1. monoclinic Li₃NiIn₂O₆ [C2/m, monoclinic]: r²SCAN+U DOS effective mass md* of the conduction band 4.5 m_0, effective conduction band density of states (300 K) 2.4e+20 cm^-3, energy separation to the next conduction band of the same spin 1.62 eV, effective mass (holes) 2.3 m_0, valence-band density-of-states effective mass 3.7 m_0, effective density of states for holes at room temperature 1.8e+20 cm^-3
2. tetragonal Ag₄PuF₁₀ [I4/m, tetragonal]: r2SCAN saturation magnetization 0.11 T, degree of spin polarisation at the Fermi energy 100 %